DFT results

* Ga2Ca2Se2S3 in P-3m1, no. 164: HSE06+D3 theoretical band gap 1.98 eV
* Ca5SeS4 in C2/m, no. 12, N-for-S substitution, 4i, frac. coords. 0.2 0 0.3, growth conditions minimizing the defect's E_form: r²SCAN with HSE06 band edges formation energy with Fermi level in mid gap 1.35 eV
* Ag7CuP4 in P-43m, no. 215: DFT-HSE06 volume 18.1 Å³/atom
* BaIn3Al in I4mm: DFT-r2SCAN reflectance (450 nm) 66 %, reflectance (550 nm) 61 %, reflectance (633 nm) 59 %, reflectance (650 nm) 58 %
* Cu3S2Cl2 in P2/m, no. 10: DFT-r2SCAN nearest neighbours (S–S) 2.10 Å, nearest neighbours (Cu–S) 2.22 Å, nearest neighbours (Cu–Cl) 2.29 Å
* MgCuO2 in I41/amd, no. 141: DFT-r2SCAN elastic constant (C11) 393 GPa, elastic constant (C12) 139 GPa, elastic constant (C13) 97.2 GPa, elastic constant (C33) 137 GPa, elastic constant (C44) 78.4 GPa, elastic constant (C66) 145 GPa
* U4As3N4 in Amm2, no. 38: DFT-r2SCAN mean Bader basin volume (U) 17.8 Å³, mean Bader basin volume (As) 24.4 Å³, mean Bader basin volume (N) 12.0 Å³
* FeN2F2 in C2/m, no. 12: r²SCAN+rVV10 and HSE06 strongest infrared line 321 cm-1, strongest infrared line's intensity 306 km/mol, total infrared intensity 664 km/mol, highest polar longitudinal frequency 455 cm-1
* Ti8C4O3(1 1 0) in C2/m, no. 12, outermost layer Ti (out of 4 Ti), subsurface C2O: DFT-r2SCAN work function 1.66 eV
* Ga2CaP2 in P63/mmc, no. 194, p-type carriers: HSE06 + SOC highest power factor over relaxation time (300 K) 2.5 ×10¹⁰ W/(m K² s), highest power factor over relaxation time (600 K) 6.7 ×10¹⁰ W/(m K² s), highest power factor over relaxation time (900 K) 11 ×10¹⁰ W/(m K² s)
* RbGe in P-43n: DFT-r2SCAN energy above hull 0.0 meV/atom, cohesive energy 2.59 eV/atom, density 3.62 g/cm³; vs experiment: density 3.63 g/cm³ (cubic)
* TaW2Mo8 in C2/m: DFT-r2SCAN unscreened plasma energy of free electrons 6.86 eV, least unscreened plasma energy over polarisations 6.55 eV, lowest plasmon 10.96 eV, plasmonic quality −ε1/ε2 at 633 nm 0.02, sunlight absorbed by an opaque piece 35 %, daylight through a 10 nm film 16 %